Simulation summary

At the OFR2 level, hexagonal GaSn2Ti6 (P-62m, hexagonal) shows a volume of the unit cell (9 atoms) of 160.6 Å³ and a volume per atom of 17.84 Å³.
According to vdW-DF2, trigonal CsLaSe2 (P-3m1, trigonal) has a unit-cell volume of 157.3 Å³, a number of formula units Z of 1 and a volume per atom of 39.32 Å³.
At the DFT (r2SCAN) level, hexagonal Au2CaP2Sr (P63/mmc, hexagonal) shows a volume of the conventional unit cell of 263.4 Å³ and a number of formula units Z of 2.
According to r2SCAN+rVV10, KTl3Cl4 (Cmmm) has a unit cell volume (Z = 2) of 508.0 Å³ and a volume per atom of 31.75 Å³.